Computed values

crystal  space group  theory  remark  result
Mo₂NiP  C2/m, No. 12  PBE  -  net moment per formula unit 0.00 μB
LiMnZrF7  Cmcm  r2SCAN  another spin order may be lower  magnetic moment 5.0 μB per formula unit
CrTiVN₃  P3̄m1, No. 164  WC  another spin order may be lower  total spin moment per formula unit 1.87 μB
TcIn  P4/nmm, No. 129  r2SCAN+rVV10  -  magnetic moment 0.00 μB/formula unit
Cs₂Ti₄O₉  C2/m, No. 12  r2SCAN  -  magnetic moment 0.00 μB/formula unit
Sn₂GeSe₃  P3m1, No. 156  r2SCAN+rVV10  -  net moment per formula unit 0.00 μB
PdRuF₆  P3̄, No. 147  r2SCAN  -  magnetic moment 0.00 μB per formula unit
Sr2U3S8  C2/m  r2SCAN+rVV10  -  magnetic moment per formula unit 6.00 μB
NdMn2Si2  I4/mmm  PBEsol  other calculations of this phase find no net moment  total spin moment 6.53 μB/formula unit
FeNi₃  I4/mmm, No. 139  HSE03  -  total magnetic moment 5.65 μB/formula unit
MgAl2Te4  I4/m  HSE06+D3  -  total spin moment per formula unit 0.00 μB
Sr₂Ca₃Ge₃  I4̄2m, No. 121  r2SCAN  -  net magnetic moment 0.00 μB per formula unit
Mg3InGaSn3Sb8  P-4  r2SCAN  -  magnetic moment per formula unit 0.00 μB
Fe₂PBr  R3̄m, No. 166  PBEsol  another spin order may be lower  magnetic moment per formula unit 1.97 μB
CuAl5  Cmcm  r2SCAN+rVV10  -  magnetic moment 0.00 μB/formula unit
CdInPuCl₆  P3̄1c, No. 163  r2SCAN+U  -  total spin moment per formula unit 5.00 μB
Sb₃TeI₇  P3m1, No. 156  r2SCAN+D4  -  total magnetic moment 0.00 μB per formula unit
FeNiSe  P3̄m1, No. 164  r2SCAN+D3(BJ)+SOC  another spin order may be lower  magnetic moment 3.49 μB per formula unit
wurtzite-stannite Cu₂ZnSnS₄  -  HSE06  -  magnetic moment 0.00 μB per formula unit
Ba2MgTe3  Pnma  r2SCAN  -  magnetic moment per formula unit 0.00 μB
Sm-211 (BaSm₂CuO₅)  -  HSE06+D3  in its own antiferromagnetic order; 4f moments left out  total magnetic moment per formula unit 0.00 μB
BaVMnP₂  F222, No. 22  r2SCAN  not the ground state; doubtful: the cell isn't fully relaxed  total magnetic moment per formula unit 2.01 μB
PbNbS₃  Pc, No. 7  r2SCAN  -  total spin moment per formula unit 0.00 μB
PrSn₂  Cmmm, No. 65  SOGGA  other calculations of this phase find no net moment  magnetic moment per formula unit 2.21 μB
BaMn₂N₂  I4/mmm, No. 139  HSE06  -  total magnetic moment 0.00 μB per formula unit
Tb₂Ni₂In  Cmmm, No. 65  r2SCAN  4f moments left out  magnetic moment per formula unit 0.00 μB
OsAs₄  P2₁/c, No. 14  r2SCAN+rVV10  -  net magnetic moment per f.u. 0.00 μ_B
TiAlO₃  R3̄, No. 148  PBEsol  other calculations of this phase find no net moment  magnetic moment 1.0 μB/formula unit
MnIr₂Sn  Fm3̄m, No. 225  r2SCAN  another spin order may be lower  total spin moment 5.02 μB/formula unit
EuPt  Cmcm, No. 63  PBEsol+SOC  another spin order may be lower  total spin moment 6.75 μB/formula unit
PbTi2O6  C2/m  r2SCAN  -  total magnetic moment per formula unit 0.00 μB
KAuI2  I4/mcm  r2SCAN+rVV10  -  total magnetic moment 0.00 μB per formula unit